Computed values

We ran PBEsol+DMFT on Ca2VO4 (space group I4/mmm, #139) and found that its electronic specific heat coefficient C_el/T is 28.322 mJ/(mol K²).
We ran PBEsol+DMFT on Mn3CuAl4 (space group Pmmm, #47) ((001) in-plane biaxial strain of -1.2%) and found that its electronic specific heat coefficient C_el/T is 100.88 mJ/(mol K²).